- Ti3O4 in I4/mmm: r2SCAN+DMFT at 600 K with no U on the anions, paramagnetic, from the conductivity under 0.5 eV DMFT plasma frequency from the optical conductivity below 0.5 eV 5.26 eV